First-principles data

According to r2SCAN+rVV10, ZnSiP [Cm] (calculated at 300 K) has an upper cut-off frequency enclosing 50% of the integrated spectral thermal conductivity κ(ω) for 100 nm grains of 124 cm-1 and an upper cut-off frequency enclosing 90% of the integrated spectral thermal conductivity κ(ω) for 100 nm grains of 227 cm-1.
At the r²SCAN level, TaV5Mo2 [I4/mmm] shows an unscreened intraband plasma energy of 6.76 eV, a lowest bulk plasmon energy of 10.96 eV, a Q_LSP (−ε′/ε″) at 633 nm of 0.02, an absorptance averaged over the solar spectrum in the opaque limit of 34 %, a luminous transmittance T_lum for a 10 nm thin film of 17 % and a width of the photon-energy range with hyperbolic dispersion of 0.00 eV.
At the r²SCAN level, SrMnSbF [P4/nmm] (calculated at 300 K) shows a median mean free path Λ of thermal energy carriers of 21 nm, a median group speed of heat-conducting phonon modes of 2.0 km s⁻¹ and a median relaxation time of heat-carrying phonons of 11 ps.
At the GGA-PBEsol level, CuPSe [Pmn21] shows a lowest optical phonon frequency at Γ (imaginary shown as negative) of 84.12 cm-1.
At the r²SCAN level, SrRu4Ge6 [I-42m] shows an ε_2 at 3 eV excluding the intraband (Drude) term of 21 and an ε_2 at 5 eV excluding the intraband (Drude) term of 11.
According to r2SCAN+rVV10, Fr2K5O2Cl3 [I4/mmm] has a hull distance of 14 meV/atom, a volumetric mass density of 3.59 g/cm^3 and a spin-orbit-corrected formation energy per atom of -1.731 eV/atom.
At the r2SCAN+rVV10 level, C14H8Cl4N2OS [P-1] shows a theoretical VBM–CBM gap of 3.00 eV.
At the r²SCAN level, Y2Ru2Al [C2/c] shows an Y 4d PDOS per atom integrated over occupied states of 1.9, an Y 4d-band center vs. E_F (occupied states) of -2.06 eV, a Ru 4d PDOS per atom integrated over occupied states of 7.6, a Ru 4d-band center vs. E_F (occupied states) of -1.93 eV, an Al 3p PDOS per atom integrated over occupied states of 2.1 and an Al 3p-band center vs. E_F (occupied states) of -2.58 eV.
At the r2SCAN+rVV10 level, a (10-1)-oriented surface of Ti2Se9 [P-1] (Se termination above Se and Se, from the bulk band edges) shows a VBM depth below vacuum of 5.38 eV.
At the r²SCAN level, glassy In11Se89 shows an ε_s of 11.267.
According to HSE, a (011)-oriented surface of Sr2GaWO6 [P2_1/c] (half a plane of Ga termination above SrO2, from the bulk band edges) has a VBM depth below vacuum of 3.75 eV.
According to HSE, Cu2HgGeSe2Te2 [Fmm2] (remark: doubtful) has a theoretical VBM–CBM gap of 0.37 eV.